Calculated properties

## CdZnSi2P4 in I-4, tetragonal
r2SCAN with spin–orbit coupling results
electrical conductivity per relaxation time σ/τ of the undoped material at 900 K: 0.00025 ×10¹⁸ per Ω m s

## LaBiO4 in P2_1/c, monoclinic
r2SCAN with spin–orbit coupling results
remark: The undoped crystal's own electrons and holes change the coefficient by 10 μV/K or more up to 10¹⁸ per cm³ at 900 K, and the second set's often at heavier doping and lower temperature too. Those values hang on the gap, and on giving electrons and holes the same relaxation time. r2SCAN usually makes a gap too narrow. HSE06 gives these bands a gap of 2.23 eV
electrical conductivity per relaxation time σ/τ of the undoped material at 900 K: 0.0022 ×10¹⁸ per Ω m s

## RuSbAs in Pmn21
r2SCAN with spin–orbit coupling results
remark: The undoped crystal's own electrons and holes change the coefficient by 10 μV/K or more up to 10¹⁹ per cm³ at 600 K and up to 10²⁰ at 900 K, and the second set's often at heavier doping and lower temperature too. Those values hang on the gap, and on giving electrons and holes the same relaxation time. r2SCAN usually makes a gap too narrow. HSE06 gives these bands a gap of 0.72 eV
electrical conductivity per relaxation time σ/τ of the undoped material at room temperature: 0.0021 ×10¹⁸ per Ω m s
electrical conductivity per relaxation time σ/τ of the undoped material at 600 K: 0.27 ×10¹⁸ per Ω m s
electrical conductivity per relaxation time σ/τ of the undoped material at 900 K: 1.9 ×10¹⁸ per Ω m s

## TaSiAs in P4/nmm, tetragonal
HSE06 with spin–orbit coupling results
intrinsic a-axis conductivity normalised by the relaxation time τ at room temperature: 110 ×10¹⁸ per Ω m s
intrinsic a-axis conductivity normalised by the relaxation time τ at 600 K: 120 ×10¹⁸ per Ω m s
intrinsic a-axis conductivity normalised by the relaxation time τ at 900 K: 130 ×10¹⁸ per Ω m s
intrinsic σ/τ along c at room temperature: 130 ×10¹⁸ per Ω m s
intrinsic σ/τ along c at 600 K: 120 ×10¹⁸ per Ω m s
intrinsic σ/τ along c at 900 K: 120 ×10¹⁸ per Ω m s

## ordered SnSe0.2S0.8 in C2/m, monoclinic
HSE06 with spin–orbit coupling results
undoped electrical conductivity over relaxation time along the best-conducting direction at room temperature: 0.62 ×10¹⁸ per Ω m s
undoped electrical conductivity over relaxation time along the best-conducting direction at 600 K: 4.7 ×10¹⁸ per Ω m s
undoped electrical conductivity over relaxation time along the best-conducting direction at 900 K: 11 ×10¹⁸ per Ω m s
second-largest principal value of intrinsic σ/τ at room temperature: 0.59 ×10¹⁸ per Ω m s
second-largest principal value of intrinsic σ/τ at 600 K: 4.7 ×10¹⁸ per Ω m s
second-largest principal value of intrinsic σ/τ at 900 K: 11 ×10¹⁸ per Ω m s

## Ag2HgGeTe4 in I-4, tetragonal
r2SCAN with spin–orbit coupling results
remark: The undoped crystal's own electrons and holes change the coefficient by 10 μV/K or more up to 10¹⁹ per cm³ at 300 K, up to 10¹⁹ at 600 K and up to 10²⁰ at 900 K, and the second set's often at heavier doping and lower temperature too. Those values, of which some even have their sign reversed, hang on the gap, and on giving electrons and holes the same relaxation time. r2SCAN usually makes a gap too narrow. HSE06 gives these bands a gap of 0.33 eV
electrical conductivity per relaxation time σ/τ of the undoped material at room temperature: 0.41 ×10¹⁸ per Ω m s
electrical conductivity per relaxation time σ/τ of the undoped material at 600 K: 1.1 ×10¹⁸ per Ω m s
electrical conductivity per relaxation time σ/τ of the undoped material at 900 K: 2.4 ×10¹⁸ per Ω m s

## indium sesquiselenide (In2Se3) in Imm2, orthorhombic
r2SCAN with spin–orbit coupling results
remark: The undoped crystal's own electrons and holes change the coefficient by 10 μV/K or more up to 10¹⁸ per cm³ at 600 K and up to 10¹⁹ at 900 K, and the second set's often at heavier doping and lower temperature too. Those values, of which some even have their sign reversed, hang on the gap, and on giving electrons and holes the same relaxation time. r2SCAN usually makes a gap too narrow. HSE06 gives these bands a gap of 1.14 eV
intrinsic a-axis conductivity normalised by the relaxation time τ at 600 K: 0.011 ×10¹⁸ per Ω m s
intrinsic a-axis conductivity normalised by the relaxation time τ at 900 K: 0.16 ×10¹⁸ per Ω m s
σ_bb/τ at zero doping and T = 600 K: 0.0062 ×10¹⁸ per Ω m s
σ_bb/τ at zero doping and T = 900 K: 0.092 ×10¹⁸ per Ω m s
intrinsic σ/τ along c at 600 K: 0.0074 ×10¹⁸ per Ω m s
intrinsic σ/τ along c at 900 K: 0.11 ×10¹⁸ per Ω m s

## Ge3AsP2 in C2/m, monoclinic
HSE06 with spin–orbit coupling results
electrical conductivity per relaxation time σ/τ of the undoped material at 600 K: 0.00024 ×10¹⁸ per Ω m s
electrical conductivity per relaxation time σ/τ of the undoped material at 900 K: 0.015 ×10¹⁸ per Ω m s

## DyAgTe2 in P-42_1m, tetragonal
HSE06 hybrid DFT results
electrical conductivity per relaxation time σ/τ of the undoped material at 900 K: 0.00088 ×10¹⁸ per Ω m s

## SbAsTe3 in C2/m, monoclinic
HSE06 with spin–orbit coupling results
lowest principal conductivity over scattering time at room temperature without doping: 0.0021 ×10¹⁸ per Ω m s
lowest principal conductivity over scattering time at 600 K without doping: 0.17 ×10¹⁸ per Ω m s
lowest principal conductivity over scattering time at 900 K without doping: 0.97 ×10¹⁸ per Ω m s

## Ca2GaGeN in P2_1/m, monoclinic
HSE06 with spin–orbit coupling results
lowest principal conductivity over scattering time at room temperature without doping: 0.00027 ×10¹⁸ per Ω m s
lowest principal conductivity over scattering time at 600 K without doping: 0.039 ×10¹⁸ per Ω m s
lowest principal conductivity over scattering time at 900 K without doping: 0.25 ×10¹⁸ per Ω m s

## CuMg2InS4 in I-42m
r2SCAN with spin–orbit coupling results
electrical conductivity per relaxation time σ/τ of the undoped material at 900 K: 0.0014 ×10¹⁸ per Ω m s

## TiSnS3 in Pnma, orthorhombic
r2SCAN with spin–orbit coupling results
remark: The undoped crystal's own electrons and holes change the coefficient by 10 μV/K or more up to 10¹⁹ per cm³ at 600 K and up to 10²⁰ at 900 K, and the second set's often at heavier doping and lower temperature too. Those values hang on the gap, and on giving electrons and holes the same relaxation time. r2SCAN usually makes a gap too narrow. HSE06 gives these bands a gap of 0.82 eV
intrinsic σ/τ along c at room temperature: 0.00088 ×10¹⁸ per Ω m s
intrinsic σ/τ along c at 600 K: 0.091 ×10¹⁸ per Ω m s
intrinsic σ/τ along c at 900 K: 0.52 ×10¹⁸ per Ω m s

## SnNb3S6 in P6322
HSE06 with spin–orbit coupling results
electrical conductivity per relaxation time σ/τ of the undoped material at room temperature: 120 ×10¹⁸ per Ω m s
electrical conductivity per relaxation time σ/τ of the undoped material at 600 K: 120 ×10¹⁸ per Ω m s
electrical conductivity per relaxation time σ/τ of the undoped material at 900 K: 120 ×10¹⁸ per Ω m s

## Cu4SnP10 in R3m
HSE06 with spin–orbit coupling results
electrical conductivity per relaxation time σ/τ of the undoped material at 600 K: 0.00018 ×10¹⁸ per Ω m s
electrical conductivity per relaxation time σ/τ of the undoped material at 900 K: 0.014 ×10¹⁸ per Ω m s

## Bi2GeTe4 in R-3m
r2SCAN with spin–orbit coupling results
remark: The undoped crystal's own electrons and holes change the coefficient by 10 μV/K or more up to 10¹⁹ per cm³ at 300 K, up to 10²⁰ at 600 K and up to 10²⁰ at 900 K, and the second set's often at heavier doping and lower temperature too. Those values hang on the gap, and on giving electrons and holes the same relaxation time. r2SCAN usually makes a gap too narrow. HSE06 gives these bands a gap of 0.07 eV
electrical conductivity per relaxation time σ/τ of the undoped material at room temperature: 0.46 ×10¹⁸ per Ω m s
electrical conductivity per relaxation time σ/τ of the undoped material at 600 K: 2.3 ×10¹⁸ per Ω m s
electrical conductivity per relaxation time σ/τ of the undoped material at 900 K: 5.4 ×10¹⁸ per Ω m s

## HfPtSi in Pnma, orthorhombic
HSE06 with spin–orbit coupling results
electrical conductivity per relaxation time σ/τ of the undoped material at room temperature: 17 ×10¹⁸ per Ω m s
electrical conductivity per relaxation time σ/τ of the undoped material at 600 K: 22 ×10¹⁸ per Ω m s
electrical conductivity per relaxation time σ/τ of the undoped material at 900 K: 28 ×10¹⁸ per Ω m s

## Cd3TeO6 in R-3
r2SCAN with spin–orbit coupling results
remark: The undoped crystal's own electrons and holes change the coefficient by 10 μV/K or more up to 10¹⁸ per cm³ at 900 K, and the second set's often at heavier doping and lower temperature too. Those values hang on the gap, and on giving electrons and holes the same relaxation time. r2SCAN usually makes a gap too narrow. HSE06 gives these bands a gap of 2.44 eV
intrinsic a-axis conductivity normalised by the relaxation time τ at 900 K: 0.0036 ×10¹⁸ per Ω m s
intrinsic σ/τ along c at 900 K: 0.0034 ×10¹⁸ per Ω m s

## ordered InAs0.25P0.75 in Amm2, orthorhombic
r2SCAN with spin–orbit coupling results
remark: The undoped crystal's own electrons and holes change the coefficient by 10 μV/K or more up to 10¹⁸ per cm³ at 900 K, and the second set's often at heavier doping and lower temperature too. Those values hang on the gap, and on giving electrons and holes the same relaxation time. r2SCAN usually makes a gap too narrow. HSE06 gives these bands a gap of 1.06 eV
electrical conductivity per relaxation time σ/τ of the undoped material at 600 K: 0.0022 ×10¹⁸ per Ω m s
electrical conductivity per relaxation time σ/τ of the undoped material at 900 K: 0.048 ×10¹⁸ per Ω m s

## IrSbTe in P2_13, cubic
r2SCAN with spin–orbit coupling results
remark: The undoped crystal's own electrons and holes change the coefficient by 10 μV/K or more up to 10¹⁸ per cm³ at 900 K, and the second set's often at heavier doping and lower temperature too. Those values hang on the gap, and on giving electrons and holes the same relaxation time. r2SCAN usually makes a gap too narrow. HSE06 gives these bands a gap of 1.22 eV
electrical conductivity per relaxation time σ/τ of the undoped material at 600 K: 0.0018 ×10¹⁸ per Ω m s
electrical conductivity per relaxation time σ/τ of the undoped material at 900 K: 0.056 ×10¹⁸ per Ω m s

## SbAsTeSe2 in R3m, rhombohedral
r2SCAN with spin–orbit coupling results
remark: The undoped crystal's own electrons and holes change the coefficient by 10 μV/K or more up to 10¹⁹ per cm³ at 600 K and up to 10²⁰ at 900 K, and the second set's often at heavier doping and lower temperature too. Those values hang on the gap, and on giving electrons and holes the same relaxation time. r2SCAN usually makes a gap too narrow. HSE06 gives these bands a gap of 0.32 eV
electrical conductivity per relaxation time σ/τ of the undoped material at room temperature: 0.024 ×10¹⁸ per Ω m s
electrical conductivity per relaxation time σ/τ of the undoped material at 600 K: 0.43 ×10¹⁸ per Ω m s
electrical conductivity per relaxation time σ/τ of the undoped material at 900 K: 1.8 ×10¹⁸ per Ω m s

## NaCuTiS3 in Pnma, orthorhombic
r2SCAN with spin–orbit coupling results
remark: The undoped crystal's own electrons and holes change the coefficient by 10 μV/K or more up to 10¹⁸ per cm³ at 300 K, up to 10²⁰ at 600 K and up to 10²⁰ at 900 K, and the second set's often at heavier doping and lower temperature too. Those values hang on the gap, and on giving electrons and holes the same relaxation time. r2SCAN usually makes a gap too narrow. HSE06 gives these bands a gap of 0.96 eV
intrinsic a-axis conductivity normalised by the relaxation time τ at room temperature: 0.0025 ×10¹⁸ per Ω m s
intrinsic a-axis conductivity normalised by the relaxation time τ at 600 K: 0.056 ×10¹⁸ per Ω m s
intrinsic a-axis conductivity normalised by the relaxation time τ at 900 K: 0.15 ×10¹⁸ per Ω m s
σ_bb/τ at zero doping and T = 300 K: 0.052 ×10¹⁸ per Ω m s
σ_bb/τ at zero doping and T = 600 K: 1.9 ×10¹⁸ per Ω m s
σ_bb/τ at zero doping and T = 900 K: 6.8 ×10¹⁸ per Ω m s

## hafnium indium carbide MAX phase
r2SCAN with spin–orbit coupling results
remark: The undoped crystal's own electrons and holes change the coefficient by 10 μV/K or more up to 10²¹ per cm³ at 300 K, up to 10²¹ at 600 K and up to 10²¹ at 900 K, and the second set's often at heavier doping and lower temperature too. Those values hang on the overlap, and on giving electrons and holes the same relaxation time. r2SCAN can close a real gap
electrical conductivity per relaxation time σ/τ of the undoped material at room temperature: 340 ×10¹⁸ per Ω m s
electrical conductivity per relaxation time σ/τ of the undoped material at 600 K: 340 ×10¹⁸ per Ω m s
electrical conductivity per relaxation time σ/τ of the undoped material at 900 K: 350 ×10¹⁸ per Ω m s

## TlTmSe2 in R-3m, rhombohedral
HSE06 hybrid DFT results
electrical conductivity per relaxation time σ/τ of the undoped material at 900 K: 0.00050 ×10¹⁸ per Ω m s

## 4H-stannic sulfide
r2SCAN with spin–orbit coupling results
intrinsic a-axis conductivity normalised by the relaxation time τ at 900 K: 0.0015 ×10¹⁸ per Ω m s
intrinsic σ/τ along c at 900 K: 0.0010 ×10¹⁸ per Ω m s

## GeSbTe3 in R-3, rhombohedral
HSE06 with spin–orbit coupling results
electrical conductivity per relaxation time σ/τ of the undoped material at room temperature: 0.0014 ×10¹⁸ per Ω m s
electrical conductivity per relaxation time σ/τ of the undoped material at 600 K: 0.12 ×10¹⁸ per Ω m s
electrical conductivity per relaxation time σ/τ of the undoped material at 900 K: 0.64 ×10¹⁸ per Ω m s

## Ba2Ca2Sb2O in I4/mmm, tetragonal
HSE06 with spin–orbit coupling results
intrinsic a-axis conductivity normalised by the relaxation time τ at 600 K: 0.0043 ×10¹⁸ per Ω m s
intrinsic a-axis conductivity normalised by the relaxation time τ at 900 K: 0.077 ×10¹⁸ per Ω m s
intrinsic σ/τ along c at 600 K: 0.00043 ×10¹⁸ per Ω m s
intrinsic σ/τ along c at 900 K: 0.0072 ×10¹⁸ per Ω m s

## Ba8Bi4OF2 in I4/mmm
HSE06 with spin–orbit coupling results
electrical conductivity per relaxation time σ/τ of the undoped material at room temperature: 0.0011 ×10¹⁸ per Ω m s
electrical conductivity per relaxation time σ/τ of the undoped material at 600 K: 0.097 ×10¹⁸ per Ω m s
electrical conductivity per relaxation time σ/τ of the undoped material at 900 K: 0.53 ×10¹⁸ per Ω m s

## Ba2ZnBi2 in Ibam
r2SCAN with spin–orbit coupling results
remark: The undoped crystal's own electrons and holes change the coefficient by 10 μV/K or more up to 10²⁰ per cm³ at 300 K, up to 10²⁰ at 600 K and up to 10²⁰ at 900 K, and the second set's often at heavier doping and lower temperature too. Those values hang on the overlap, and on giving electrons and holes the same relaxation time. r2SCAN can close a real gap. HSE06 gives these bands no gap
intrinsic σ/τ along c at room temperature: 5.9 ×10¹⁸ per Ω m s
intrinsic σ/τ along c at 600 K: 8.9 ×10¹⁸ per Ω m s
intrinsic σ/τ along c at 900 K: 13 ×10¹⁸ per Ω m s

## Ba3SrSi2 in Pmc21
HSE06 with spin–orbit coupling results
intrinsic σ/τ along c at room temperature: 9e-06 ×10¹⁸ per Ω m s
intrinsic σ/τ along c at 600 K: 0.0097 ×10¹⁸ per Ω m s
intrinsic σ/τ along c at 900 K: 0.14 ×10¹⁸ per Ω m s

## MgGaN in P4/nmm, tetragonal
r2SCAN with spin–orbit coupling results
remark: The undoped crystal's own electrons and holes change the coefficient by 10 μV/K or more up to 10²¹ per cm³ at 300 K, up to 10²¹ at 600 K and up to 10²¹ at 900 K, and the second set's often at heavier doping and lower temperature too. Those values, of which some even have their sign reversed, hang on the overlap, and on giving electrons and holes the same relaxation time. r2SCAN can close a real gap
intrinsic a-axis conductivity normalised by the relaxation time τ at room temperature: 1100 ×10¹⁸ per Ω m s
intrinsic a-axis conductivity normalised by the relaxation time τ at 600 K: 1100 ×10¹⁸ per Ω m s
intrinsic a-axis conductivity normalised by the relaxation time τ at 900 K: 1100 ×10¹⁸ per Ω m s
intrinsic σ/τ along c at room temperature: 12 ×10¹⁸ per Ω m s
intrinsic σ/τ along c at 600 K: 12 ×10¹⁸ per Ω m s
intrinsic σ/τ along c at 900 K: 12 ×10¹⁸ per Ω m s

## Rb2PdI2Br4 in I4/mmm, tetragonal
r2SCAN with spin–orbit coupling results
remark: The undoped crystal's own electrons and holes change the coefficient by 10 μV/K or more up to 10¹⁸ per cm³ at 300 K, up to 10¹⁹ at 600 K and up to 10²⁰ at 900 K, and the second set's often at heavier doping and lower temperature too. Those values, of which some even have their sign reversed, hang on the gap, and on giving electrons and holes the same relaxation time. r2SCAN usually makes a gap too narrow. HSE06 gives these bands a gap of 0.85 eV
electrical conductivity per relaxation time σ/τ of the undoped material at room temperature: 0.0097 ×10¹⁸ per Ω m s
electrical conductivity per relaxation time σ/τ of the undoped material at 600 K: 0.51 ×10¹⁸ per Ω m s
electrical conductivity per relaxation time σ/τ of the undoped material at 900 K: 2.6 ×10¹⁸ per Ω m s